Computed values

At the r²SCAN+rVV10 and r²SCAN level, C4H8Br2CdN8 (P21/c, no. 14) shows a Fröhlich α (electrons) of 2.85, a stabilisation energy of the electron polaron of 108 meV, an e⁻ polaron eff. mass of 1.3 m_e and an effective longitudinal optical phonon frequency of 36 meV. At the hybrid DFT (HSE06) level, Tb2Co(SO4)2(TeO3)2 (P-1) (remark: 4f levels left out) shows a calculated lowest direct bandgap of 4.80 eV and a calculated band gap including spin-orbit coupling of 4.72 eV.